DFT results

ScHfIrPd (space group #216) by DFT (r2SCAN) → electrons per atom (filled shells, Pd 4d) 9.2, band centre from the Fermi level (filled shells, Pd 4d) -3.99 eV
HfRh8 (space group I4/mmm) by DFT (r2SCAN) → resistivity times mean free path along worst axis 9.95 ×10⁻¹⁶ Ω m²
CsAu₃S₂ (space group #164) by MS2 (remark: doubtful: it includes the strain energy of another functional's geometry) → formation energy -0.40 eV/atom
CaAgTl (space group #187) by DFT (r2SCAN) → volume 25.1 Å³/atom
Sr3WO6 (space group R-3) by DFT (r2SCAN) → shear modulus 39 GPa, Young's modulus 103 GPa
CaMg₃Si₃O₁₀ (space group #2) by r2SCAN shifted to the HSE06 gap → refractive index at 589 nm (at 21° from c) 1.67, refractive index at 589 nm (at 29° from a) 1.67, refractive index at 589 nm (at 47° from b) 1.68
ZnTiF₆ (zinc fluorotitanate) (space group #148) by DFT (r2SCAN) → mean on site force constant (Zn) 169 N/m, mean on site force constant (Ti) 491 N/m, mean on site force constant (F) 134 N/m
Sn₂MnTe₄ (space group #166), in the Ge₂MnTe₄ lattice by PBEsol+DMFT → largest lasting moment of a d shell in the paramagnet 3.793 μB, largest instantaneous moment of a d shell 3.907 μB
Y3ScIr8 (space group R3m) by DFT (r2SCAN) → permittivity at 633 nm (ε1) -5.8, permittivity at 633 nm (ε2) 48
LaPdGa₂Si (space group #107) by DFT (r2SCAN) → phonon-limited resistivity at 300 K 24.5 μΩ cm
BaCd₂F₇ (space group #139) by DFT (r2SCAN) → states at the Fermi level 0.85 per eV per atom
Ru2Hf2C3 (space group C2/m) by DFT (r2SCAN) → mean distance from the Ru site to its 4 nearest neighbours 2.057 Å
β-Ga2Se3 (space group Cc), at 600 K by DFT (r2SCAN) → cubic forces at classical thermal displacements percent of harmonic 25, four phonon percent of heat carrying phonons scattering 16, tunnelling percent of conductivity 5
ordered AgTa₀.₅Nb₀.₅O₃ (space group #18) by hybrid DFT (HSE06) → theoretical band gap 3.20 eV
Pd₅O₈ (space group #216) by WC (remark: doubtful: it includes the strain energy of another functional's geometry) → formation energy -0.30 eV/atom
C28H24N6 (space group P-1) by r2SCAN+rVV10 → energy above hull 180 meV/atom, cohesive energy 5.19 eV/atom, density 1.41 g/cm³
CsV₃O₆(TeO₃)₂ (space group #173) by DFT (r2SCAN) → elastic constant (C11) 93.8 GPa, elastic constant (C12) 41.4 GPa, elastic constant (C13) 25.8 GPa, elastic constant (C33) 59.0 GPa, elastic constant (C44) 28.0 GPa
CsOsTaO₆ (space group #74), 189Os Mössbauer spectrum by DFT (r2SCAN) → isomer shift against a source of ¹⁸⁹Ir (Os) -0.85 mm/s
Ti₄AuGeC₂ (space group #187) by DFT (r2SCAN) → interband ε2 (3 eV) 13, interband ε2 (5 eV) 12
Ti₃C₂H (space group #160) by DFT (r2SCAN) → density 4.56 g/cm³, energy above competing phases 17 meV/atom, cohesive energy 6.15 eV/atom, states at Fermi level 0.38 per eV per atom
Fe₂Co₂Si (space group #166) by DFT-LDA → orbital moment of the most magnetic element 0.043 μB, Poisson's ratio (Hill average) 0.305, longitudinal speed of sound in a polycrystal 6.884 km/s, transverse speed of sound in a polycrystal 3.645 km/s, elastic Debye temperature 557.9 K
ordered Ge₀.₅Si₀.₅O₂ (space group #65) by DD-r2SCANH+SOC → theoretical band gap 6.88 eV
ordered Ta₀.₅Nb₀.₅C (space group #160) by DFT (r2SCAN) → mean Bader basin volume (Ta) 10.6 Å³, mean Bader basin volume (Nb) 11.8 Å³, mean Bader basin volume (C) 11.6 Å³
Cu₃PSe₄ (copper selenophosphate) (space group #121), Cr(Cu) center, Wyckoff 4d, x = 0, y = 0.5, z = 0.25, most favourable chemical potentials for this defect by r2SCAN with HSE06 band edges → formation energy with Fermi level at valence band top (charge +2) 2.12 eV, formation energy with Fermi level at valence band top (charge +1) 1.40 eV, formation energy with Fermi level at valence band top (charge 0) 2.05 eV, formation energy with Fermi level at valence band top (charge -1) 3.36 eV, formation energy with Fermi level at valence band top (charge -2) 4.58 eV
W₃Se₅Te (space group #8) by PET-OMAD-S (machine-learned potential) (remark: doubtful: it includes the strain energy of another functional's geometry) → formation energy -0.48 eV/atom
CsAg3S2 (space group C2/m) by DFT (r2SCAN) → elastic constant (C46) 6.4 GPa
zircon-type europium(III) vanadate by r2SCAN and HSE06 → strongest infrared line 781 cm-1, strongest infrared line's intensity 2819 km/mol, total infrared intensity 6895 km/mol, highest polar longitudinal frequency 1005 cm-1
Ti₆O (space group #162) by DFT (r2SCAN) → permittivity at 633 nm (ε1) 3.4, permittivity at 633 nm (ε2) 26
MgSiP₂ (magnesium silicon diphosphide) (space group #33), C(P) center, on the 4a site, fractional coordinates 0.05, 0.61, 0.36 by hybrid DFT (HSE06) (remark: further charges may be stable) → transition level above valence band (+1/0) 0.02 eV, transition level below conduction band (+1/0) 2.52 eV, transition level above valence band (0/-1) 0.31 eV, transition level below conduction band (0/-1) 2.23 eV
Nb₅Mo₄Al (space group #123) by DFT (r2SCAN) → interband ε2 (0.5 eV) 114, interband ε2 (0.75 eV) 79, interband ε2 (1 eV) 56, interband ε2 (1.25 eV) 47, interband ε2 (1.5 eV) 40, interband ε2 (2 eV) 32
Al₂Te₃ (dialuminum tritelluride) (space group #9) by r2SCAN+rVV10 → bulk modulus 30 GPa
alpha-magnesium silver antimonide, Al(Mg) center by hybrid DFT (HSE06) (remark: further charges may be stable) → transition level above valence band (+1/0) 0.30 eV, transition level below conduction band (+1/0) 0.00 eV